Compound; Symmetry; Case; experiment; Functional; Remark; Result
Cl_i at the Al(001)/Ge(001) interface; -; 2D concentration of 1.55×10¹⁴ atoms per cm²; -; r2SCAN; "another sort of site lies lower; a lone dopant may differ; an idealized interface; this method failed its lab check"; "partition energy (inside Al less inside Ge) 0.82 eV; shift of the electron barrier (doped less clean) 0.08 eV"
Ta3NbV2N6; P-6; -; -; LDA; -; density of states within about 0.4 eV of the Fermi level 0.241 states/eV per atom
BaMg2Sb2; P-3m1; -; density 4.47 g/cm³ (Al2CaSi2 type, X-ray density); r2SCAN+rVV10; -; "density 4.44 g/cm³; energy above competing phases -112 meV/atom; cohesive energy 3.24 eV/atom"
LiH3As2O7; C2/m; -; -; r2SCAN+SOC; -; "valence spin splitting 0.00 meV; valence spin splitting coefficient α 0.00 eV Å; conduction spin splitting 0.00 meV; conduction spin splitting coefficient α 0.00 eV Å"